{"compound": "Ag3NbS4", "space_group": "P-43m", "system": "interstitial S, in the growth that favours it most", "method": "r2SCAN+rVV10 with HSE06 band edges", "remark": "further charges may be stable", "formation energy (EF = Eg/2) [eV]": 1.29}
{"compound": "cubic GaPt", "space_group": "P213, #198", "method": "r2SCAN meta-GGA", "ħω_ph at 50% of cumulative ρ(77 K) [meV]": 9.5}
{"compound": "rhombohedral Zr8C4ON3", "space_group": "R-3m, #166", "method": "r2SCAN meta-GGA", "cell volume per atom [Å³ per atom]": 12.6}
{"compound": "hexagonal Ni7Re", "space_group": "P-6m2, #187", "method": "PET-OMat-S (machine-learned potential)", "remark": "without LO-TO splitting", "highest phonon wavenumber at q = 0 (without LO–TO splitting) [cm⁻¹]": 289}